Within r²SCAN shifted to the HSE06 gap + SOC, K<sub>3</sub>NpO<sub>4</sub>(OH)<sub>2</sub>·2H<sub>2</sub>O [#14] is found to have an onset of direct absorption at 1 per μm of 3.85 eV, a theoretical onset above band gap of 0.47 eV, an onset of direct absorption at 10 per μm of 4.77 eV, a direct absorption at 589 nm of 0.00 per μm and an efficiency of an ideal solar cell 0.5 μm thick by direct absorption of 0.4 %. Na2IrH5 [Pnma] was studied in r²SCAN shifted to the HSE06 gap + SOC, where its onset of direct absorption at 1 per μm equals 3.88 eV, its theoretical onset above band gap equals 0.11 eV, its onset of direct absorption at 10 per μm equals 4.70 eV, its direct absorption at 589 nm equals 0.00 per μm and its efficiency of an ideal solar cell 0.5 μm thick by direct absorption equals 0.1 %. C<sub>15</sub>H<sub>14</sub>O<sub>2</sub> [#2] was studied in r²SCAN+rVV10 shifted to the HSE06 gap, where its onset of direct absorption at 1 per μm equals 3.30 eV, its theoretical onset above band gap equals 0.03 eV, its onset of direct absorption at 10 per μm equals 3.43 eV, its direct absorption at 589 nm equals 0.00 per μm and its efficiency of an ideal solar cell 0.5 μm thick by direct absorption equals 2.1 %. Within r²SCAN shifted to the HSE06 gap + SOC, Li<sub>2</sub>(OH)At [#62] is found to have an onset of direct absorption at 1 per μm of 3.61 eV, a theoretical onset above band gap of 0.05 eV, an onset of direct absorption at 10 per μm of 4.57 eV, a direct absorption at 589 nm of 0.00 per μm and an efficiency of an ideal solar cell 0.5 μm thick by direct absorption of 0.9 %. Rb<sub>6</sub>UMo<sub>4</sub>O<sub>18</sub> [#15] was studied in r²SCAN shifted to the HSE06 gap, where its onset of direct absorption at 1 per μm equals 4.95 eV, its theoretical onset above band gap equals 0.45 eV, its onset of direct absorption at 10 per μm equals 5.35 eV, its direct absorption at 589 nm equals 0.00 per μm and its efficiency of an ideal solar cell 0.5 μm thick by direct absorption equals 0.0 %. Th<sub>2</sub>Ta<sub>6</sub>O<sub>19</sub> [#193] was studied in r²SCAN shifted to the HSE06 gap, where its onset of direct absorption at 1 per μm equals 5.07 eV, its theoretical onset above band gap equals 0.25 eV, its onset of direct absorption at 10 per μm equals 5.45 eV, its direct absorption at 589 nm equals 0.00 per μm and its efficiency of an ideal solar cell 0.5 μm thick by direct absorption equals 0.0 %. Within r²SCAN shifted to the HSE06 gap, GdNpO5 [C2/c] is found to have an onset of direct absorption at 1 per μm of 3.23 eV, a theoretical onset above band gap of 0.23 eV, an onset of direct absorption at 10 per μm of 3.96 eV, a direct absorption at 589 nm of 0.00 per μm and an efficiency of an ideal solar cell 0.5 μm thick by direct absorption of 2.7 %. Within r²SCAN shifted to the HSE06 gap, MgGaAlO<sub>4</sub> [#74] is found to have an onset of direct absorption at 1 per μm of 5.35 eV, a theoretical onset above band gap of 0.06 eV, an onset of direct absorption at 10 per μm of 6.14 eV, a direct absorption at 589 nm of 0.00 per μm and an efficiency of an ideal solar cell 0.5 μm thick by direct absorption of 0.0 %. PbUF<sub>6</sub> [#67] was studied in r²SCAN+U shifted to the HSE06 gap, where its onset of direct absorption at 1 per μm equals 3.42 eV, its theoretical onset above band gap equals 0.05 eV, its onset of direct absorption at 10 per μm equals 6.38 eV, its direct absorption at 589 nm equals 0.00 per μm and its efficiency of an ideal solar cell 0.5 μm thick by direct absorption equals 0.6 %. Cs<sub>2</sub>KNaTe<sub>2</sub> [#72] was studied in r²SCAN+rVV10 shifted to the HSE06 gap, where its onset of direct absorption at 1 per μm equals 3.02 eV, its theoretical onset above band gap equals 0.13 eV, its onset of direct absorption at 10 per μm equals 3.55 eV, its direct absorption at 589 nm equals 0.00 per μm and its efficiency of an ideal solar cell 0.5 μm thick by direct absorption equals 4.1 %. Na<sub>2</sub>Ga<sub>2</sub>GeS<sub>6</sub> [#43] was studied in r²SCAN shifted to the HSE06 gap, where its onset of direct absorption at 1 per μm equals 4.02 eV, its theoretical onset above band gap equals 0.15 eV, its onset of direct absorption at 10 per μm equals 4.20 eV, its direct absorption at 589 nm equals 0.00 per μm and its efficiency of an ideal solar cell 0.5 μm thick by direct absorption equals 0.0 %. P2Te4O13 [P21/c] was studied in r²SCAN+rVV10 shifted to the HSE06 gap, where its onset of direct absorption at 1 per μm equals 4.66 eV, its theoretical onset above band gap equals 0.15 eV, its onset of direct absorption at 10 per μm equals 5.04 eV, its direct absorption at 589 nm equals 0.00 per μm and its efficiency of an ideal solar cell 0.5 μm thick by direct absorption equals 0.0 %. Within r²SCAN shifted to the HSE06 gap, Na<sub>3</sub>MoO<sub>4</sub>Cl [#129] is found to have an onset of direct absorption at 1 per μm of 6.05 eV, a theoretical onset above band gap of 0.16 eV, an onset of direct absorption at 10 per μm of 6.18 eV, a direct absorption at 589 nm of 0.00 per μm and an efficiency of an ideal solar cell 0.5 μm thick by direct absorption of 0.0 %. Within r²SCAN shifted to the HSE06 gap, CsNbB<sub>2</sub>O<sub>6</sub> [#31] is found to have an onset of direct absorption at 1 per μm of 5.44 eV, a theoretical onset above band gap of 0.62 eV, an onset of direct absorption at 10 per μm of 5.75 eV, a direct absorption at 589 nm of 0.00 per μm and an efficiency of an ideal solar cell 0.5 μm thick by direct absorption of 0.0 %. ZnBe<sub>2</sub>F<sub>6</sub> [#15] was studied in r²SCAN shifted to the HSE06 gap, where its onset of direct absorption at 1 per μm equals 9.04 eV, its theoretical onset above band gap equals 0.51 eV, its onset of direct absorption at 10 per μm equals 9.98 eV, its direct absorption at 589 nm equals 0.00 per μm and its efficiency of an ideal solar cell 0.5 μm thick by direct absorption equals 0.0 %. Within r²SCAN shifted to the HSE06 gap, Y3TaO7 [Cmcm] is found to have an onset of direct absorption at 1 per μm of 5.49 eV, a theoretical onset above band gap of 0.33 eV, an onset of direct absorption at 10 per μm of 5.99 eV, a direct absorption at 589 nm of 0.00 per μm and an efficiency of an ideal solar cell 0.5 μm thick by direct absorption of 0.0 %. Within r²SCAN+U+rVV10 shifted to the HSE06 gap, FeIBr [#2] is found to have an onset of direct absorption at 1 per μm of 3.16 eV, a theoretical onset above band gap of 0.06 eV, an onset of direct absorption at 10 per μm of 3.89 eV, a direct absorption at 589 nm of 0.00 per μm and an efficiency of an ideal solar cell 0.5 μm thick by direct absorption of 2.7 %. ZnFeF<sub>5</sub> [#14] was studied in r²SCAN+U shifted to the HSE06 gap, where its onset of direct absorption at 1 per μm equals 4.90 eV, its theoretical onset above band gap equals 0.05 eV, its onset of direct absorption at 10 per μm equals 5.94 eV, its direct absorption at 589 nm equals 0.00 per μm and its efficiency of an ideal solar cell 0.5 μm thick by direct absorption equals 0.0 %. Mg<sub>2</sub>FeSbO<sub>6</sub> [#11] was studied in r²SCAN+U shifted to the HSE06 gap, where its onset of direct absorption at 1 per μm equals 3.82 eV, its theoretical onset above band gap equals 0.01 eV, its onset of direct absorption at 10 per μm equals 3.97 eV, its direct absorption at 589 nm equals 0.00 per μm and its efficiency of an ideal solar cell 0.5 μm thick by direct absorption equals 0.2 %. KCeVCl6 [P-31c] was studied in r²SCAN+U+rVV10 shifted to the HSE06 gap, where its onset of direct absorption at 1 per μm equals 4.39 eV, its theoretical onset above band gap equals 0.56 eV, its onset of direct absorption at 10 per μm equals 4.42 eV, its direct absorption at 589 nm equals 0.00 per μm and its efficiency of an ideal solar cell 0.5 μm thick by direct absorption equals 0.0 %. Within r²SCAN+rVV10 shifted to the HSE06 gap, NaCd<sub>2</sub>ScCl<sub>8</sub> [#10] is found to have an onset of direct absorption at 1 per μm of 4.90 eV, a theoretical onset above band gap of 0.15 eV, an onset of direct absorption at 10 per μm of 5.14 eV, a direct absorption at 589 nm of 0.00 per μm and an efficiency of an ideal solar cell 0.5 μm thick by direct absorption of 0.0 %. Ba2LaBiO6 [R-3] was studied in r²SCAN shifted to the HSE06 gap, where its onset of direct absorption at 1 per μm equals 4.01 eV, its theoretical onset above band gap equals 0.36 eV, its onset of direct absorption at 10 per μm equals 4.32 eV, its direct absorption at 589 nm equals 0.00 per μm and its efficiency of an ideal solar cell 0.5 μm thick by direct absorption equals 0.1 %. Within r²SCAN+rVV10 shifted to the HSE06 gap, C<sub>20</sub>H<sub>20</sub>AgF<sub>6</sub>N<sub>4</sub>Sb [#82] is found to have an onset of direct absorption at 1 per μm of 4.36 eV, a theoretical onset above band gap of 0.29 eV, an onset of direct absorption at 10 per μm of 4.69 eV, a direct absorption at 589 nm of 0.00 per μm and an efficiency of an ideal solar cell 0.5 μm thick by direct absorption of 0.0 %. BaLu<sub>2</sub>Si<sub>3</sub>O<sub>10</sub> [#11] was studied in r²SCAN shifted to the HSE06 gap, where its onset of direct absorption at 1 per μm equals 6.95 eV, its theoretical onset above band gap equals 0.37 eV, its onset of direct absorption at 10 per μm equals 8.00 eV, its direct absorption at 589 nm equals 0.00 per μm and its efficiency of an ideal solar cell 0.5 μm thick by direct absorption equals 0.0 %.